Calculations on Pt₃CrO₈ (space group P6₃mc) (temperature: 600 K) with r2SCAN meta-GGA yield a frequency below which heat is carried in 100 nm grains (50%) of 88 cm-1 and a frequency below which heat is carried in 100 nm grains (90%) of 200 cm-1.
Calculations on BaZnMnSe3 (space group Cmcm) (at 300 K) with r²SCAN+rVV10 yield a frequency below which heat is carried in 100 nm grains (50%) of 59 cm-1 and a frequency below which heat is carried in 100 nm grains (90%) of 124 cm-1.
Calculations on BaSi2-type BaGe₂ (temperature: 600 K) with r2SCAN meta-GGA yield a frequency below which heat is carried in 100 nm grains (50%) of 32 cm-1 and a frequency below which heat is carried in 100 nm grains (90%) of 62 cm-1.
Calculations on LiB₁₃C₂ (space group Imma) (temperature: 600 K) with r2SCAN meta-GGA yield a frequency below which heat is carried in 100 nm grains (50%) of 206 cm-1 and a frequency below which heat is carried in 100 nm grains (90%) of 617 cm-1.
With r2SCAN meta-GGA, we obtain for SmPS (space group Pnma) (temperature: 300 K) a frequency below which heat is carried in 100 nm grains (50%) of 78 cm-1 and a frequency below which heat is carried in 100 nm grains (90%) of 172 cm-1.
Calculations on BaP₄Te₂ (space group Pnma) (temperature: 600 K) with r²SCAN+rVV10 yield a frequency below which heat is carried in 100 nm grains (50%) of 85 cm-1 and a frequency below which heat is carried in 100 nm grains (90%) of 188 cm-1.
With r²SCAN+U, we obtain for MnP₂O₇ (space group P1̄) (temperature: 600 K) a frequency below which heat is carried in 100 nm grains (50%) of 109 cm-1 and a frequency below which heat is carried in 100 nm grains (90%) of 360 cm-1.
With r2SCAN meta-GGA, we obtain for Cu₉SbAs₂S₁₂ (space group I4̄2m) (temperature: 300 K) a frequency below which heat is carried in 100 nm grains (50%) of 48 cm-1 and a frequency below which heat is carried in 100 nm grains (90%) of 93 cm-1.
Calculations on Ca₂Cu₂HfS₅ (space group C2/m) (temperature: 300 K) with r2SCAN meta-GGA yield a frequency below which heat is carried in 100 nm grains (50%) of 54 cm-1 and a frequency below which heat is carried in 100 nm grains (90%) of 151 cm-1.
With r2SCAN meta-GGA, we obtain for SrSO₄ (space group P6₄22) (temperature: 600 K) a frequency below which heat is carried in 100 nm grains (90%) of 144 cm-1.
Calculations on PrP₅ (space group P2₁/m) (temperature: 300 K) with r2SCAN meta-GGA yield a frequency below which heat is carried in 100 nm grains (50%) of 73 cm-1 and a frequency below which heat is carried in 100 nm grains (90%) of 162 cm-1.
With r2SCAN meta-GGA, we obtain for BaBiSbO₆ (space group P3̄1c) (temperature: 600 K) a frequency below which heat is carried in 100 nm grains (50%) of 57 cm-1 and a frequency below which heat is carried in 100 nm grains (90%) of 232 cm-1.
Calculations on FeTi₂O₂(PO₄)₂ (space group P2₁/c) (temperature: 300 K) with r²SCAN+U yield a frequency below which heat is carried in 100 nm grains (50%) of 83 cm-1 and a frequency below which heat is carried in 100 nm grains (90%) of 337 cm-1.
With r2SCAN meta-GGA, we obtain for NaHSeO₄ (space group P2₁/c) (temperature: 300 K) a frequency below which heat is carried in 100 nm grains (50%) of 45 cm-1 and a frequency below which heat is carried in 100 nm grains (90%) of 129 cm-1.
With r²SCAN+U, we obtain for Ga₂CrMoO₆ (space group C2/c) (temperature: 300 K) a frequency below which heat is carried in 100 nm grains (50%) of 99 cm-1 and a frequency below which heat is carried in 100 nm grains (90%) of 237 cm-1.
With r2SCAN meta-GGA, we obtain for Nb2Co2GaBi (space group I-42d) (at 600 K) a frequency below which heat is carried in 100 nm grains (50%) of 78 cm-1 and a frequency below which heat is carried in 100 nm grains (90%) of 176 cm-1.